Task: estimate the r2SCAN+rVV10 result for monoclinic Rb₃ScSb₂Te₆ in C2/m, monoclinic.
Answer: 4p orbital population per Rb atom (occupied states) 6.0, occupied Rb 4p band center relative to the valence band maximum -11.52 eV, 3d orbital population per Sc atom (occupied states) 1.6, occupied Sc 3d band center relative to the valence band maximum -1.78 eV, 5s orbital population per Sb atom (occupied states) 2.0 and occupied Sb 5s band center relative to the valence band maximum -8.37 eV

Task: estimate the r2SCAN+U result for monoclinic Na₂CaNpBr₈ in P2/m, monoclinic.
Answer: ΔHf -1.83 eV/atom

Task: estimate the DFT-r2SCAN result for WZr3Si3Ge in Pm (on the lattice of WTi3Si3Ge).
Answer: N(E) within ~0.2 eV of EF 0.517 states/eV per atom

Task: estimate the DFT-r2SCAN result for ZrTiRh4Zn2 in P4/mmm.
Answer: 3d orbital population per Zn atom (occupied states) 10 and mean energy of the filled zinc 3d states measured from the Fermi level -7.29 eV